DFT results

| formula | symmetry | functional | result |
|---|---|---|---|
| Zr₂Co₂Ga | C2/m | PET-OMat-S (machine-learned potential) | unit cell volume 159.6 Å³; number of formula units Z 2; volume per atom 15.96 Å³ |
| HfGeO4 | I41/a | HSE06 | unit cell volume 247.4 Å³; number of formula units Z 4 |
| Ni₂FeCl₇ | C2/m | r2SCAN+rVV10 | unit cell volume 835.2 Å³; number of atoms in the cell 40 |
| YFe₄Al₈ | I4/mmm | PBEsol | unit cell volume 371.2 Å³; number of formula units Z 2 |
| SrBi₂S₆ | P3̄1m | TM | unit cell volume (Z = 1) 248.2 Å³; volume per atom 27.57 Å³ |
| Al₅P₂As₂Sb | R3m | PET-OMAD-S (machine-learned potential) | unit cell volume (hexagonal axes) 688.6 Å³; number of formula units Z 3 |
| rutile-type ZrO₂ | - | rSCAN | unit cell volume (6 atoms) 76.92 Å³ |
| NbTa₂MoC₄ | Cmm2 | PBE | unit cell volume (Z = 2) 180.8 Å³ |